Computed values

r2SCAN+rVV10 predicts that ordered SiSe₁.₅S₀.₅ (space group #8) has a C_V,m at 50 K of 23.1 J/(mol K), a C_V,m at 100 K of 38.7 J/(mol K), a C_V,m at 200 K of 56.7 J/(mol K), a C_V,m at 298 K of 64.8 J/(mol K), a C_V,m at 600 K of 72.0 J/(mol K) and a C_V,m at 1000 K of 73.8 J/(mol K).

r²SCAN predicts that Ir₃ScBa₄O₁₂ (space group #166) has a hull distance of 0.0 meV atom⁻¹, a cohesive energy of 5.63 eV/atom, an electronic DOS g(E_F) of 0.38 per eV per atom, a Sommerfeld parameter γ from the bare DOS at E_F of 18.0 mJ/(mol K²), a crystal density of 8.09 g/cm^3 and a formation energy with SOC of -2.263 eV/atom.

r²SCAN gives Co₂YSiB (space group #107) a hull distance of 72 meV atom⁻¹, a cohesive energy of 5.46 eV/atom, an electronic DOS g(E_F) of 0.40 per eV per atom, a Sommerfeld parameter γ from the bare DOS at E_F of 4.70 mJ/(mol K²) and a crystal density of 6.34 g/cm^3.

r²SCAN predicts that Au₉BaSb₂ (space group #166) has a hull distance of 91 meV atom⁻¹, a cohesive energy of 3.35 eV/atom, an electronic DOS g(E_F) of 0.35 per eV per atom, a Sommerfeld parameter γ from the bare DOS at E_F of 10.0 mJ/(mol K²), a crystal density of 12.74 g/cm^3 and a formation energy with SOC of -0.188 eV/atom.